At the r2SCAN level, Sr3Ni3Cu (Cmcm) shows a unit cell volume of 614.0 Å³, a number of atoms in the cell of 28 and a volume per atom of 21.93 Å³. According to r2SCAN, disodium hexafluoroiridate (Na2IrF6) (#162) has a unit-cell volume (Z = 1) of 118.8 Å³ and a volume per atom of 13.19 Å³.